Q: What does r2SCAN+rVV10 give for HfSiTe (P4/nmm)?
A: The bare conduction-electron plasma energy E_p is 3.66 eV, the smallest principal Drude plasma energy ħω_p is 1.27 eV, the lowest plasmon excitation energy is 18.52 eV, the opaque-surface solar absorptance α_sol is 57 %, the daylight transmittance of a 10 nm film is 40 % and the width of the photon-energy range with hyperbolic dispersion is 0.40 eV.

Task: estimate the r2SCAN result for orthorhombic Na2HgIn3 (Pmm2).
Answer: bare conduction-electron plasma energy E_p 5.46 eV, smallest principal Drude plasma energy ħω_p 3.61 eV, lowest plasmon excitation energy 4.22 eV, width of the transparent window on the high-energy side of the plasmon 0.00 eV, −Re(ε)/Im(ε) at a wavelength of 633 nm 0.66 and opaque-surface solar absorptance α_sol 27 %

Task: estimate the r2SCAN result for Ba2Pd6PtGe (C2/m).
Answer: bare conduction-electron plasma energy E_p 2.53 eV, smallest principal Drude plasma energy ħω_p 2.08 eV, opaque-surface solar absorptance α_sol 47 %, daylight transmittance of a 10 nm film 24 %, width of the photon-energy range with hyperbolic dispersion 0.00 eV and average imaginary part of the interband relative permittivity (800–2500 nm) 26

Task: estimate the r2SCAN result for orthorhombic LaRh5P2 (Immm).
Answer: bare conduction-electron plasma energy E_p 3.64 eV, smallest principal Drude plasma energy ħω_p 3.17 eV, lowest plasmon excitation energy 16.05 eV, −Re(ε)/Im(ε) at a wavelength of 633 nm 0.00, opaque-surface solar absorptance α_sol 42 % and daylight transmittance of a 10 nm film 21 %

Task: estimate the r2SCAN result for tetragonal TiVMoMn (P4mm).
Answer: bare conduction-electron plasma energy E_p 3.61 eV, smallest principal Drude plasma energy ħω_p 1.36 eV, lowest plasmon excitation energy 13.09 eV, −Re(ε)/Im(ε) at a wavelength of 633 nm 0.06, opaque-surface solar absorptance α_sol 38 % and daylight transmittance of a 10 nm film 17 %

Task: estimate the r2SCAN result for monoclinic Cu5Te2S2 (C2/m).
Answer: bare conduction-electron plasma energy E_p 2.36 eV, smallest principal Drude plasma energy ħω_p 1.42 eV, lowest plasmon excitation energy 16.95 eV, −Re(ε)/Im(ε) at a wavelength of 633 nm 0.14, opaque-surface solar absorptance α_sol 61 % and daylight transmittance of a 10 nm film 55 %

Q: What does r2SCAN give for tetragonal Mg3TaPt4 (P4/mmm)?
A: The bare conduction-electron plasma energy E_p is 5.70 eV, the smallest principal Drude plasma energy ħω_p is 5.41 eV, the lowest plasmon excitation energy is 16.15 eV, the −Re(ε)/Im(ε) at a wavelength of 633 nm is 0.64, the opaque-surface solar absorptance α_sol is 32 % and the daylight transmittance of a 10 nm film is 27 %.

Q: What does r2SCAN give for tetragonal CaCu4Au8 (I4/mmm)?
A: The bare conduction-electron plasma energy E_p is 5.45 eV, the smallest principal Drude plasma energy ħω_p is 4.84 eV, the −Re(ε)/Im(ε) at a wavelength of 633 nm is 1.3, the opaque-surface solar absorptance α_sol is 27 %, the daylight transmittance of a 10 nm film is 39 % and the width of the photon-energy range with hyperbolic dispersion is 0.00 eV.

Q: What does r2SCAN give for tetragonal In9Ga2Bi (P4/mmm)?
A: The bare conduction-electron plasma energy E_p is 7.77 eV, the smallest principal Drude plasma energy ħω_p is 7.58 eV, the lowest plasmon excitation energy is 11.38 eV, the −Re(ε)/Im(ε) at a wavelength of 633 nm is 1.8, the opaque-surface solar absorptance α_sol is 12 % and the daylight transmittance of a 10 nm film is 13 %.

Task: estimate the r2SCAN result for orthorhombic YNi2Ga (Pmma).
Answer: bare conduction-electron plasma energy E_p 4.25 eV, smallest principal Drude plasma energy ħω_p 3.78 eV, lowest plasmon excitation energy 13.78 eV, −Re(ε)/Im(ε) at a wavelength of 633 nm 0.45, opaque-surface solar absorptance α_sol 36 % and daylight transmittance of a 10 nm film 29 %

Q: What does r2SCAN give for rhombohedral Mg4RhPd3 (R-3m)?
A: The bare conduction-electron plasma energy E_p is 5.35 eV, the lowest plasmon excitation energy is 15.14 eV, the −Re(ε)/Im(ε) at a wavelength of 633 nm is 0.54, the opaque-surface solar absorptance α_sol is 33 %, the daylight transmittance of a 10 nm film is 31 % and the width of the photon-energy range with hyperbolic dispersion is 0.00 eV.

Q: What does r2SCAN give for tetragonal HfPt2Cu (P4/mmm)?
A: The bare conduction-electron plasma energy E_p is 5.20 eV, the smallest principal Drude plasma energy ħω_p is 3.42 eV, the interband absorption edge is 0.46 eV, the opaque-surface solar absorptance α_sol is 48 %, the daylight transmittance of a 10 nm film is 18 % and the width of the photon-energy range with hyperbolic dispersion is 0.20 eV.